Computed values

[r²SCAN] orthorhombic Sc3Co2Ge3 (space group Cmcm): magnetic ordering temperature in the mean-field approximation = 303 K, TCW = 256 K, spin-wave bandwidth = 322 meV
[r²SCAN] La2RhCu2 (space group C2/m): C_abs/V of a small sphere in water (400–700 nm) = 16 μm²/μm³, C_abs/V of a small sphere in water (700–1350 nm) = 5.7 μm²/μm³
[r²SCAN] Zr4NiSi4 (space group C2/m) (remark: metallic, and in good metals electrons carry most of the heat): bulk modulus divided by modulus of rigidity = 1.47, longitudinal wave velocity = 7.10 km/s, transverse speed of sound = 4.24 km/s, Debye velocity = 4.69 km/s, Debye temperature θD = 546 K, lower limit of lattice thermal conductivity = 1.3 W/m·K
[GGA-PBEsol] rhombohedral HfTeCl2 (space group R3m): E_form = -0.99 eV atom⁻¹
[r2SCAN+rVV10] monoclinic C8H14Cl2Cu2N4S2 (space group P21/c): electron density-of-states effective mass = 15 m₀, Nc at 300 K = 1.4e+21 cm⁻³, energy offset of the second conduction band from the first = 0.00 eV, effective mass of a hole (m*h) = 16 m₀, hole DOS effective mass = 17 m₀, hole effective density of states (Nv) at 300 K = 1.8e+21 cm⁻³
[r²SCAN] Ni12In3Sb (space group P4/mmm): largest sphere-integrated spin magnetic moment = 0.40 μ_B
[r2SCAN+rVV10] monoclinic SnPtS2Se2 (space group C2/m) (remark: doubtful): me* = 0.47 m₀
[r²SCAN] orthorhombic Y6Mg5Al (space group Cmmm): real part of the dielectric function at 633 nm = -1.8, Im(ε) at 633 nm = 19
[r²SCAN] triclinic Ca2Bi2TiTa2O12 (space group P1): calculated band gap = 2.93 eV
[r²SCAN] orthorhombic EuNiIn4 (space group Cmcm): calculated band gap = 0.00 eV
[r2SCAN+SOC] tetragonal LiGaPo2 (space group I-42d): band gap Eg including spin-orbit coupling (r2SCAN) = 0.38 eV
[r²SCAN] monoclinic BaIr4S8 (space group C2/m): energy above the convex hull = 0.0 meV/atom, cohesive energy Ec = 5.01 eV atom⁻¹, ρ_calc = 8.03 g/cm^3, DFT+SOC formation energy = -0.843 eV atom⁻¹
[r2SCAN+rVV10] rhombohedral RbNdIn2I6 (space group R3): me* = 3.20 m₀
[r2SCAN+U] trigonal Rb3Mg2PuCl9 (space group P-3m1): NN Mg–Cl separation = 2.47 Å, NN Pu–Cl separation = 2.81 Å, NN Rb–Cl separation = 3.56 Å
[GGA-PBEsol] tetragonal TaTi2InB (space group P4/mmm) (remark: without LO-TO splitting): highest Γ-point phonon frequency = 723 cm⁻¹
[HSE] orthorhombic ordered ZrS1.5Te0.5 (space group Pmn21): calculated min. direct gap = 0.484 eV
[r²SCAN] monoclinic BaGaAlO4 (space group C2): elastic modulus c46 = 1.6 GPa
[r²SCAN] triclinic La4Zr3O12 (space group P1) (remark: signs depend on the cell's orientation): ionic Pockels tensor component r11^ion = 4.87 pm/V, ionic Pockels tensor component r13^ion = -3.73 pm/V, ionic Pockels tensor component r23^ion = -3.13 pm/V, ionic Pockels tensor component r21^ion = 2.19 pm/V, ionic Pockels tensor component r12^ion = 2.01 pm/V, ionic Pockels tensor component r31^ion = 1.95 pm/V
[r²SCAN] MgRhTe (space group F-43m): DOS(EF) (with SOC) = 0.50 per eV per atom
[r²SCAN] Pu2N2Te (space group I4/mmm): NN Pu–N separation = 2.25 Å, NN Pu–Te separation = 3.45 Å
[r²SCAN] monoclinic La8CoAu2 (space group C2/m): Bader volume averaged over La sites = 32.9 Å³, Bader volume averaged over Co sites = 25.5 Å³, Bader volume averaged over Au sites = 35.0 Å³
[r²SCAN] trigonal Ac2O2Se (space group P-3m1): bulk modulus K = 88 GPa
[r²SCAN] trigonal Zr4In2BN (space group P-3m1): average partial charge on zirconium by Bader partitioning = 1.50 e, average partial charge on indium by Bader partitioning = -0.94 e, average partial charge on boron by Bader partitioning = -2.12 e, average partial charge on nitrogen by Bader partitioning = -2.01 e
[r²SCAN] orthorhombic MgPd5Zn6 (space group Immm): C_abs/V of a small sphere in water (400–700 nm) = 29 μm²/μm³, C_abs/V of a small sphere in water (700–1350 nm) = 3.0 μm²/μm³